Computed values

ZrCuSiAs-type LaZnAsO, Li substituting for Zn by r2SCAN with HSE06 band edges → transition level above valence band (0/-1) 0.01 eV, transition level below conduction band (0/-1) 1.29 eV
CuInGeSe4 [#82], Cu-on-In antisite defect by hybrid DFT (HSE06) → transition level above valence band (-1/-2) 0.99 eV, transition level below conduction band (-1/-2) 0.75 eV
rock-salt SrO [Fm-3m], O vacancy by DD-RSH-CAM (remark: further charges may be stable) → transition level above valence band (+2/+1) 3.14 eV, transition level below conduction band (+2/+1) 3.25 eV, transition level above valence band (+1/0) 4.85 eV, transition level below conduction band (+1/0) 1.54 eV
diamond-cubic Ge [Fd-3m], vacancy of Ge next to interstitial F by hybrid DFT (HSE06) → transition level above valence band (+1/0) 0.05 eV, transition level below conduction band (+1/0) 0.70 eV, transition level above valence band (0/-1) 0.32 eV, transition level below conduction band (0/-1) 0.43 eV, transition level above valence band (-1/-2) 0.54 eV, transition level below conduction band (-1/-2) 0.21 eV
hexagonal GeO2, N substituting for O by hybrid DFT (HSE06) → transition level above valence band (+1/0) 1.42 eV, transition level below conduction band (+1/0) 4.05 eV, transition level above valence band (0/-1) 3.51 eV, transition level below conduction band (0/-1) 1.96 eV
AlN, Au substituting for Al by r2SCAN with HSE06 band edges → transition level above valence band (-1/-2) 2.99 eV, transition level below conduction band (-1/-2) 2.61 eV
HfZrO4 [#7], Ta substituting for Hf neighboring Ga substituting for Hf, ordered alloy structure by hybrid DFT (HSE06) (remark: some electrons of Ga_Hf–Ta_Hf(-4) may be the host's own; the host may rearrange around Ga_Hf–Ta_Hf(-4)) → transition level above valence band (-2/-4) 5.27 eV, transition level below conduction band (-2/-4) 0.31 eV
Sr5Ga6O14 [#14], vacancy on the Ga sublattice, on the 4e position, fractional coordinates 0.39, 0.06, 0.21 by r2SCAN with HSE06 band edges (remark: further charges may be stable) → transition level above valence band (-1/-3) 2.46 eV, transition level below conduction band (-1/-3) 2.30 eV
tetragonal Sr2MgMoO6, Pr substituting for Sr by r2SCAN with HSE06 band edges (remark: further charges may be stable; Its formation energy is below zero at every Fermi level, so either the crystal takes up this defect in bulk, or a competing phase that would limit it isn't listed; 4f levels left out) → transition level above valence band (+1/0) 2.94 eV, transition level below conduction band (+1/0) 0.61 eV
rhombohedral GeTe, B substituting for Te by r2SCAN+rVV10 with HSE06 band edges → transition level above valence band (0/-1) 0.00 eV, transition level below conduction band (0/-1) 0.72 eV, transition level above valence band (-1/-2) 0.00 eV, transition level below conduction band (-1/-2) 0.72 eV, transition level above valence band (-2/-3) 0.01 eV, transition level below conduction band (-2/-3) 0.72 eV
Ta2Pd3Se8 [#55], vacancy on the Ta sublattice by r2SCAN with HSE06 band edges → transition level above valence band (+1/0) 0.56 eV, transition level below conduction band (+1/0) 0.68 eV, transition level above valence band (0/-1) 0.79 eV, transition level below conduction band (0/-1) 0.44 eV
RhSF [#156], Rh interstitial by r2SCAN+rVV10 with HSE06 band edges → transition level above valence band (+3/+2) 0.30 eV, transition level below conduction band (+3/+2) 1.75 eV, transition level above valence band (+2/+1) 0.88 eV, transition level below conduction band (+2/+1) 1.17 eV, transition level above valence band (+1/0) 1.29 eV, transition level below conduction band (+1/0) 0.76 eV